{"formula": "Mn4Ni4Pt5", "sg": "I4/m", "xc": "r²SCAN", "shortest Ni–Ni distance [angstrom]": 2.39, "nearest-neighbour Mn–Pt distance [angstrom]": 2.58}
{"formula": "Mg2CdIO6", "sg": "No. 146", "xc": "r²SCAN", "nearest-neighbour I–O distance [angstrom]": 1.97, "nearest-neighbour Mg–O distance [angstrom]": 2.04, "nearest-neighbour Cd–O distance [angstrom]": 2.23}
{"formula": "Y2MnRuSi2", "sg": "P-4m2", "xc": "r²SCAN", "nearest-neighbour Mn–Si distance [angstrom]": 2.48, "nearest-neighbour Ru–Si distance [angstrom]": 2.48, "nearest-neighbour Y–Si distance [angstrom]": 2.97}
{"formula": "Rb3K2AtO6", "sg": "No. 12", "xc": "r²SCAN", "nearest-neighbour At–O distance [angstrom]": 2.02, "nearest-neighbour K–O distance [angstrom]": 2.74, "nearest-neighbour Rb–O distance [angstrom]": 2.77}
{"formula": "YMgRh4Ga2", "sg": "No. 123", "xc": "r²SCAN", "nearest-neighbour Mg–Rh distance [angstrom]": 2.65, "nearest-neighbour Rh–Ga distance [angstrom]": 2.65, "nearest-neighbour Y–Rh distance [angstrom]": 2.76}
{"formula": "Sr3Pd7Ag2", "sg": "R-3m", "xc": "r²SCAN", "shortest Pd–Pd distance [angstrom]": 2.75, "nearest-neighbour Pd–Ag distance [angstrom]": 2.76, "nearest-neighbour Sr–Pd distance [angstrom]": 3.15, "nearest-neighbour Sr–Ag distance [angstrom]": 3.20}
{"formula": "KCr3O5", "sg": "No. 12", "xc": "r2SCAN+U", "nearest-neighbour Cr–O distance [angstrom]": 1.93, "nearest-neighbour K–O distance [angstrom]": 2.68}
{"formula": "La2RhIr3Ga4", "sg": "No. 115", "xc": "r²SCAN", "nearest-neighbour Ir–Ga distance [angstrom]": 2.49, "nearest-neighbour Rh–Ga distance [angstrom]": 2.49, "nearest-neighbour La–Rh distance [angstrom]": 3.25}
{"formula": "Rb3W2Cl9", "sg": "No. 194", "xc": "r2SCAN+U+rVV10", "nearest-neighbour W–Cl distance [angstrom]": 2.40, "nearest-neighbour Rb–Cl distance [angstrom]": 3.43}
{"formula": "Ni6OF11", "sg": "No. 8", "xc": "r2SCAN+U", "nearest-neighbour Ni–O distance [angstrom]": 1.92, "nearest-neighbour Ni–F distance [angstrom]": 1.98}
{"formula": "Na3AgS2", "sg": "No. 72", "xc": "r²SCAN", "nearest-neighbour Ag–S distance [angstrom]": 2.39, "nearest-neighbour Na–S distance [angstrom]": 2.75}
{"formula": "Y2CoGa10", "sg": "I4/mmm", "xc": "r²SCAN", "shortest Ga–Ga distance [angstrom]": 2.40, "nearest-neighbour Co–Ga distance [angstrom]": 2.45, "nearest-neighbour Y–Ga distance [angstrom]": 3.05}
{"formula": "C14H18MgO", "sg": "No. 15", "xc": "r2SCAN+rVV10", "nearest-neighbour H–C distance [angstrom]": 1.08, "nearest-neighbour C–O distance [angstrom]": 1.46, "nearest-neighbour Mg–O distance [angstrom]": 2.08}
{"formula": "Li2Ni3GaO8", "sg": "No. 12", "xc": "r2SCAN+U", "nearest-neighbour Ni–O distance [angstrom]": 1.87, "nearest-neighbour Li–O distance [angstrom]": 1.89, "nearest-neighbour Ga–O distance [angstrom]": 1.96}
{"formula": "La2Pt4SbAs3", "sg": "No. 115", "xc": "r²SCAN", "nearest-neighbour Pt–As distance [angstrom]": 2.46, "nearest-neighbour Pt–Sb distance [angstrom]": 2.62, "nearest-neighbour La–Pt distance [angstrom]": 3.28}
{"formula": "K3MnO3", "sg": "P21/c", "xc": "r2SCAN+U", "nearest-neighbour Mn–O distance [angstrom]": 1.85, "nearest-neighbour K–O distance [angstrom]": 2.59}
{"formula": "D022 WNi3", "xc": "r²SCAN", "shortest Ni–Ni distance [angstrom]": 2.51, "nearest-neighbour W–Ni distance [angstrom]": 2.51}
{"formula": "MgCd4S5", "sg": "No. 160", "xc": "r2SCAN+rVV10", "nearest-neighbour Mg–S distance [angstrom]": 2.44, "nearest-neighbour Cd–S distance [angstrom]": 2.53}
{"formula": "TaNb9", "sg": "No. 123", "xc": "r²SCAN", "shortest Nb–Nb distance [angstrom]": 2.85, "nearest-neighbour Ta–Nb distance [angstrom]": 2.87}
{"formula": "Mg3Pt2Sn2", "sg": "No. 194", "xc": "r²SCAN", "nearest-neighbour Mg–Pt distance [angstrom]": 2.58, "nearest-neighbour Pt–Sn distance [angstrom]": 2.81}
{"formula": "Fe2CoSnC", "sg": "Cmmm", "xc": "r²SCAN", "nearest-neighbour Co–C distance [angstrom]": 1.94, "nearest-neighbour Fe–C distance [angstrom]": 1.95, "nearest-neighbour Co–Sn distance [angstrom]": 2.66}
{"formula": "Zr3Te", "sg": "No. 123", "xc": "r²SCAN", "nearest-neighbour Zr–Te distance [angstrom]": 3.07, "shortest Zr–Zr distance [angstrom]": 3.12}
{"formula": "AgGa2Al", "sg": "No. 156", "xc": "r²SCAN", "nearest-neighbour Ag–Ga distance [angstrom]": 2.64, "nearest-neighbour Ga–Al distance [angstrom]": 2.81}
{"formula": "La3Rh9Sn3Si2", "sg": "No. 189", "xc": "r²SCAN", "nearest-neighbour Rh–Si distance [angstrom]": 2.42, "shortest Rh–Rh distance [angstrom]": 2.73, "nearest-neighbour Rh–Sn distance [angstrom]": 2.76, "nearest-neighbour La–Rh distance [angstrom]": 2.95}